Computed values

Within PET-OMat-S+D3(BJ) (machine-learned potential), alpha-Al₄SiC₄ (uniaxial strain ε = +3% along [11̄00]) is found to have an E(ε) − E(0) of 9.397 meV atom⁻¹ and a uniaxial stress (tension positive) of 8.967 GPa.
4H-Ge (uniaxial strain ε = -0.8% along [112̄0]) was studied in r2SCAN+D3(BJ), where its E(ε) − E(0) equals 0.673 meV atom⁻¹ and its uniaxial stress (tension positive) equals -1.182 GPa.
Within r²SCAN, stannite CdCu₂GeTe₄ (uniaxial strain ∥ [001]: +1.6%, transverse dimensions constant) is found to have an E(ε) − E(0) of 1.541 meV atom⁻¹ and a uniaxial stress (tension positive) of 1.067 GPa.
Within r2SCAN+D3(BJ), 3R-WS₂ ((0001) in-plane biaxial strain of -1.2%) is found to have an E(ε) − E(0) of 5.286 meV atom⁻¹ and an average in-plane stress (tensile positive) of -3.908 GPa.
In₃Sc₄N₇ in #139 ((001) in-plane biaxial strain of +0.5%) was studied in PET-MAD-S 1.6 (machine-learned potential), where its E(ε) − E(0) equals 0.628 meV atom⁻¹ and its average in-plane stress (tensile positive) equals 1.673 GPa.
Within WC, Sr2CAs2ClBr in Cm (-1% uniaxial strain along [010]) is found to have an E(ε) − E(0) of 0.214 meV atom⁻¹ and a uniaxial stress (tension positive) of -0.199 GPa.
Within PET-OMAD-S (machine-learned potential), SnSi5 in I-4m2 (+1.5% uniaxial strain along [001]) is found to have an E(ε) − E(0) of 1.142 meV atom⁻¹ and a uniaxial stress (tension positive) of 1.152 GPa.
ThNa₂P₂ in #164 (uniaxial strain ∥ [0001]: +4.5%, transverse dimensions constant) was studied in r²SCAN, where its E(ε) − E(0) equals 8.580 meV atom⁻¹ and its uniaxial stress (tension positive) equals 2.217 GPa.
Within r2SCAN+D3(BJ), 4H-GaSe (uniaxial strain ε = +2.4% along [11̄00]) is found to have an E(ε) − E(0) of 3.916 meV atom⁻¹ and a uniaxial stress (tension positive) of 2.202 GPa.
Within r²SCAN, Co₂LuLaSi₂ in #74 (uniaxial strain ε = -2.4% along [100]) is found to have an E(ε) − E(0) of 7.128 meV atom⁻¹.
Ni₃Co in #187 ((0001) in-plane biaxial strain of +1.5%) was studied in MEAM (force field), where its E(ε) − E(0) equals 5.802 meV atom⁻¹ and its average in-plane stress (tensile positive) equals 5.437 GPa.
Within GGA-PBEsol, AlGa₄P₃As₂ in #160 ((101̄0) in-plane biaxial strain of -1.5%) is found to have an E(ε) − E(0) of 5.004 meV atom⁻¹ and an average in-plane stress (tensile positive) of -2.569 GPa.
Within SevenNet-l3i5+D3(BJ) (machine-learned potential), CaClI in #12 (uniaxial strain ε = -1.5% along [001]) is found to have an E(ε) − E(0) of 0.657 meV atom⁻¹ and a uniaxial stress (tension positive) of -0.418 GPa.
RhLiNa₂Cl₆ in #146 (uniaxial strain ε = -0.8% along [0001]) was studied in r2SCAN+rVV10+SOC, where its E(ε) − E(0) equals 0.095 meV atom⁻¹ and its uniaxial stress (tension positive) equals -0.170 GPa.
Al2PAs in R3m (+0.75% biaxial strain in the (0001) plane) was studied in DFT-LDA, where its E(ε) − E(0) equals 1.309 meV atom⁻¹ and its average in-plane stress (tensile positive) equals 1.285 GPa.
Within SevenNet-l3i5 (machine-learned potential), GaInFeMn in #47 ((010) in-plane biaxial strain of -2%) (remark: doubtful: it relaxed to a cell whose proportions differ from the given one's by over 8%) is found to have an E(ε) − E(0) of 3.566 meV atom⁻¹ and an average in-plane stress (tensile positive) of -2.046 GPa.
Within DFT-LDA, beta-As₂Te₃ in #166 (uniaxial strain ∥ [0001]: +2.4%, transverse dimensions constant) is found to have an E(ε) − E(0) of 2.916 meV atom⁻¹ and a uniaxial stress (tension positive) of 1.353 GPa.
Zn2OS in I-42d (-3.6% biaxial strain in the (100) plane) was studied in BEEF-vdW, where its E(ε) − E(0) equals 13.62 meV atom⁻¹ and its average in-plane stress (tensile positive) equals -3.857 GPa.
AlYO₃ in #62 ((001) in-plane biaxial strain of -2.4%) was studied in r²SCAN, where its E(ε) − E(0) equals 14.49 meV atom⁻¹ and its average in-plane stress (tensile positive) equals -9.829 GPa.
Within PET-OMat-S (machine-learned potential), AcRuCoO6 in P312 (-1% biaxial strain in the (10-10) plane) is found to have an E(ε) − E(0) of 1.556 meV atom⁻¹ and an average in-plane stress (tensile positive) of -1.826 GPa.
SrLiP in #187 (biaxially strained by +2.4% in the (112̄0) plane, cell otherwise fixed) was studied in AM05, where its E(ε) − E(0) equals 8.455 meV atom⁻¹ and its average in-plane stress (tensile positive) equals 2.362 GPa.
Within HSEsol+SOC, AgInGa5 in P4/mmm (+2.4% biaxial strain in the (110) plane) (remark: doubtful) is found to have an E(ε) − E(0) of 3.019 meV atom⁻¹.
Sr4GeTeI2 in P2/m (+3% uniaxial strain along [100], other dimensions held) was studied in r²SCAN, where its E(ε) − E(0) equals 4.865 meV atom⁻¹ and its uniaxial stress (tension positive) equals 1.305 GPa.
Ge₄Sn₂S₄TeSe in #8 ((001) in-plane biaxial strain of -1%) was studied in GGA-PBEsol, where its E(ε) − E(0) equals 1.560 meV atom⁻¹ and its average in-plane stress (tensile positive) equals -1.150 GPa.
Nb7C2N5 in Immm (+1% biaxial strain in the (010) plane) was studied in PET-OMAD-S (machine-learned potential), where its E(ε) − E(0) equals 4.236 meV atom⁻¹ and its average in-plane stress (tensile positive) equals 6.060 GPa.
Within r²SCAN, n = 2 Ruddlesden–Popper Ti₂Sr₃O₇ ((001) in-plane biaxial strain of +1.6%) is found to have an E(ε) − E(0) of 6.097 meV atom⁻¹ and an average in-plane stress (tensile positive) of 4.572 GPa.
A15 IrV₃ (sheared by +3% between the [110] and [001] axes) was studied in r²SCAN, where its E(ε) − E(0) equals 4.317 meV atom⁻¹ and its shear stress component equals 3.375 GPa.
Within r²SCAN, CaO in #194 (biaxially strained by +1.5% in the (0001) plane, cell otherwise fixed) is found to have an E(ε) − E(0) of 5.352 meV atom⁻¹ and an average in-plane stress (tensile positive) of 4.034 GPa.
Within r²SCAN, K4CdCl6 in R-3c (+1.5% biaxial strain in the (0001) plane) is found to have an E(ε) − E(0) of 1.057 meV atom⁻¹ and an average in-plane stress (tensile positive) of 0.530 GPa.
Within r²SCAN, InGa3Al4N2P6 in Cm (+2.4% shear strain between [100] and [010]) is found to have an E(ε) − E(0) of 1.344 meV atom⁻¹ and a shear stress component of 0.952 GPa.
Within PET-OMat-S+D3(BJ) (machine-learned potential), Sb2Se2Te in R-3m (-3% uniaxial strain along [0001], other dimensions held) is found to have an E(ε) − E(0) of 3.134 meV atom⁻¹ and a uniaxial stress (tension positive) of -1.299 GPa.
Ga₂In₂Se₃Te in #8 ((100) in-plane biaxial strain of +2%) was studied in r2SCAN+D3(BJ), where its E(ε) − E(0) equals 6.555 meV atom⁻¹ and its average in-plane stress (tensile positive) equals 1.776 GPa.